Computed values

r2SCAN predicts that PdPt₂Sn₆ in P3̄m1, #164 has an energy above hull of 1 meV/atom, a cohesive energy of 4.30 eV/atom, a states at Fermi level of 0.28 per eV per atom, an unenhanced Sommerfeld coefficient of 6.03 mJ/(mol K²), a density of 9.84 g/cm³ and a formation energy with spin-orbit coupling of -0.388 eV/atom.
PBEsol+DMFT predicts that Cu4SSeTe2 in P3m1 has an electronic heat capacity coefficient γ of 12.520 mJ/(mol K²).
r2SCAN predicts that Ir₄MgSc₅ in P4/mmm, #123 has an energy above hull of 31 meV/atom, a cohesive energy of 5.95 eV/atom, a states at Fermi level of 0.37 per eV per atom, an unenhanced Sommerfeld coefficient of 8.8 mJ/(mol K²), a density of 9.46 g/cm³ and a formation energy with spin-orbit coupling of -0.904 eV/atom.
r2SCAN predicts that BK₂O₈P₂ in I4̄2d, #122 has an energy above hull of 60 meV/atom, a cohesive energy of 5.20 eV/atom, a states at Fermi level of 0.74 per eV per atom, an unenhanced Sommerfeld coefficient of 22.8 mJ/(mol K²) and a density of 2.43 g/cm³.
PBEsol+DMFT gives AlB2-type vanadium diboride (VB2) an electronic heat capacity coefficient γ of 3.504 mJ/(mol K²). When VB2 (P6/mmm) is measured, the Sommerfeld coefficient is 4.83 mJ/(mol K²).
r2SCAN predicts that Rb2Sn(IO3)6 in R-3 has an isochoric heat capacity (50 K) of 151 J/(mol K), an isochoric heat capacity (100 K) of 292 J/(mol K), an isochoric heat capacity (200 K) of 446 J/(mol K), an isochoric heat capacity (298 K) of 526 J/(mol K), an isochoric heat capacity (600 K) of 624 J/(mol K) and an isochoric heat capacity (1000 K) of 653 J/(mol K).
r2SCAN gives HfIr₆Sc₅ in Immm, #71 an energy above hull of 7 meV/atom, a cohesive energy of 6.87 eV/atom, a states at Fermi level of 0.51 per eV per atom, an unenhanced Sommerfeld coefficient of 14.5 mJ/(mol K²), a density of 12.84 g/cm³ and a formation energy with spin-orbit coupling of -1.087 eV/atom.
r2SCAN+rVV10 gives a-C-B-N (26 at.% B and 9 at.% N, balance C, ρ = 2.382 g/cm³) (remark: a learned potential made the glass) a vibrational entropy at 300 K of 0.759 k_B per atom and a zero-point energy of 152 meV/atom.
r2SCAN gives B₄PtV₃ in Pmmm, #47 an energy above hull of 61 meV/atom, a cohesive energy of 6.29 eV/atom, a states at Fermi level of 0.62 per eV per atom, an unenhanced Sommerfeld coefficient of 11.76 mJ/(mol K²), a density of 8.63 g/cm³ and a formation energy with spin-orbit coupling of -0.737 eV/atom.
r2SCAN+rVV10 gives amorphous indium zinc tungsten tin oxide (Zn/(In+Zn+W+Sn) = 0.26, W/(In+Zn+W+Sn) = 0.2, Sn/(In+Zn+W+Sn) = 0.19) (remark: a learned potential made the glass) a vibrational entropy at 300 K of 2.62 k_B per atom and a zero-point energy of 65.8 meV/atom.
PBEsol+DMFT at 600 K with a fixed double counting predicts that Fe₆La₁₂Sn in Im3̄, #204 (double counting: fixed, bands: pbesol, kelvin: 600) has a magnetic ions' share of the states at the poorer edge of the gap by DMFT, taken as 0 if there is no gap or a wide band sets it of 0.00 % and an electronic heat capacity coefficient by DMFT of 152 mJ/(mol K²).
r2SCAN predicts that Ba2AlTaO6 in R-3m has an isochoric heat capacity (50 K) of 38 J/(mol K), an isochoric heat capacity (100 K) of 89 J/(mol K), an isochoric heat capacity (200 K) of 158 J/(mol K), an isochoric heat capacity (298 K) of 195 J/(mol K), an isochoric heat capacity (600 K) of 233 J/(mol K) and an isochoric heat capacity (1000 K) of 243 J/(mol K).
r2SCAN gives La2RhZn5 in Cmcm an energy above hull of 67 meV/atom, a cohesive energy of 3.02 eV/atom, a states at Fermi level of 0.61 per eV per atom, an unenhanced Sommerfeld coefficient of 11.52 mJ/(mol K²) and a density of 7.33 g/cm³.
r2SCAN predicts that zircon-type samarium arsenate (SmAsO4) has an isochoric heat capacity (50 K) of 18.6 J/(mol K), an isochoric heat capacity (100 K) of 51.0 J/(mol K), an isochoric heat capacity (200 K) of 90.0 J/(mol K), an isochoric heat capacity (298 K) of 111.0 J/(mol K), an isochoric heat capacity (600 K) of 136.2 J/(mol K) and an isochoric heat capacity (1000 K) of 144.0 J/(mol K).
r2SCAN+rVV10 predicts that BaCaMgP₂ in Cmc2₁, #36 has an isochoric heat capacity (50 K) of 30.5 J/(mol K), an isochoric heat capacity (100 K) of 70.5 J/(mol K), an isochoric heat capacity (200 K) of 105.0 J/(mol K), an isochoric heat capacity (298 K) of 115.0 J/(mol K), an isochoric heat capacity (600 K) of 122.0 J/(mol K) and an isochoric heat capacity (1000 K) of 124.0 J/(mol K).
r2SCAN predicts that LaNiPd in P-6m2 has an energy above hull of 99 meV/atom, a cohesive energy of 4.74 eV/atom, a states at Fermi level of 0.96 per eV per atom, an unenhanced Sommerfeld coefficient of 6.81 mJ/(mol K²) and a density of 8.01 g/cm³.
r2SCAN gives CoCrGaMn in Imm2, #44 an energy above hull of 64 meV/atom, a cohesive energy of 3.70 eV/atom, a states at Fermi level of 0.48 per eV per atom, an unenhanced Sommerfeld coefficient of 4.52 mJ/(mol K²) and a density of 7.60 g/cm³.
PBEsol+DMFT gives BaCo₂P₄ in I4/mmm, #139 an electronic heat capacity coefficient γ of 14.784 mJ/(mol K²).
r2SCAN gives Ag₁₄InMg in Amm2, #38 an energy above hull of 16 meV/atom, a cohesive energy of 2.80 eV/atom, a states at Fermi level of 0.32 per eV per atom, an unenhanced Sommerfeld coefficient of 12.2 mJ/(mol K²) and a density of 9.70 g/cm³.
r2SCAN+rVV10 predicts that AsSi₃Te₃Y₈ in R3̄m, #166 has an energy above hull of 84 meV/atom, a cohesive energy of 5.24 eV/atom, a states at Fermi level of 0.27 per eV per atom, an unenhanced Sommerfeld coefficient of 9.6 mJ/(mol K²), a density of 4.93 g/cm³ and a formation energy with spin-orbit coupling of -1.250 eV/atom.
r2SCAN+rVV10 predicts that La₂PdPtSb₂ in P3m1, #156 has an energy above hull of 1 meV/atom, a cohesive energy of 5.40 eV/atom, a states at Fermi level of 0.17 per eV per atom, an unenhanced Sommerfeld coefficient of 2.40 mJ/(mol K²), a density of 9.07 g/cm³ and a formation energy with spin-orbit coupling of -1.281 eV/atom.
a learned potential, harmonic, at constant volume, without any electrons' part, on a structure that the potential relaxed and DFT didn't gives Mg₄Ru₄Y₅ in I4/mmm, #139 (element: Ru) a harmonic heat capacity at 298 K by a learned potential of 309 J/(mol K).
r2SCAN predicts that hcp Hf in P63/mmc has an isochoric heat capacity (50 K) of 12.3 J/(mol K), an isochoric heat capacity (100 K) of 20.4 J/(mol K), an isochoric heat capacity (200 K) of 23.7 J/(mol K), an isochoric heat capacity (298 K) of 24.4 J/(mol K), an isochoric heat capacity (600 K) of 24.8 J/(mol K) and an isochoric heat capacity (1000 K) of 24.9 J/(mol K). As measured, it has a heat capacity of 25.7 J/(mol K) (hcp, 298 K, commercially pure, 0.2-3% Zr).
PBEsol+DMFT predicts that Ti5Sn in Cmmm has an electronic heat capacity coefficient γ of 17.238 mJ/(mol K²).